Task: estimate the r2SCAN shifted to the HSE06 gap + SOC result for TlPd3O4 (Fm-3m).
Answer: direct absorption at 589 nm 0.00 per μm and efficiency of an ideal solar cell 0.5 μm thick by direct absorption 14.7 %

Task: estimate the r2SCAN shifted to the HSE06 gap result for tin(IV) sulfide (Fd-3m).
Answer: direct absorption at 589 nm 0.00 per μm and efficiency of an ideal solar cell 0.5 μm thick by direct absorption 6.9 %

Task: estimate the r2SCAN+rVV10 shifted to the HSE06 gap result for Na3ScPu2Se6 (C2/m).
Answer: direct absorption at 589 nm 0.00 per μm

Q: What does r2SCAN shifted to the HSE06 gap give for ZnIrTaMg (F-43m)?
A: The direct absorption at 589 nm is 98 per μm and the efficiency of an ideal solar cell 0.5 μm thick by direct absorption is 2.8 %.

Q: What does r2SCAN shifted to the HSE06 gap + SOC give for K2PbUO6 (Fm-3m)?
A: The direct absorption at 589 nm is 0.00 per μm and the efficiency of an ideal solar cell 0.5 μm thick by direct absorption is 6.4 %.

Task: estimate the r2SCAN+rVV10 shifted to the HSE06 gap result for ReTl2Br6 (Fm-3m).
Answer: direct absorption at 589 nm 0.00 per μm and efficiency of an ideal solar cell 0.5 μm thick by direct absorption 4.7 %

Task: estimate the r2SCAN shifted to the HSE06 gap result for half-Heusler CoHfSb.
Answer: direct absorption at 589 nm 0.00 per μm and efficiency of an ideal solar cell 0.5 μm thick by direct absorption 6.5 %

Task: estimate the r2SCAN+U+rVV10 shifted to the HSE06 gap result for ferrous iodide (C2/m).
Answer: direct absorption at 589 nm 0.00 per μm

Task: estimate the r2SCAN+rVV10 shifted to the HSE06 gap result for AgSr2Sb (Fm-3m).
Answer: direct absorption at 589 nm 27 per μm and efficiency of an ideal solar cell 0.5 μm thick by direct absorption 4.1 %